PbLaO (space group P4/nmm), (102) slab by r2SCAN => work function φ 3.02 eV
Ti4CO5 (space group C2/m), (001) slab, top layer a half layer of O, then O and Ti by r2SCAN+U => work function φ 4.79 eV
Cu5As2 (space group Ibam), (110) surface, ending in Cu over As by r2SCAN => work function φ 4.79 eV
Zr5S2 (space group C2/c), (510) slab by r2SCAN => work function φ 3.63 eV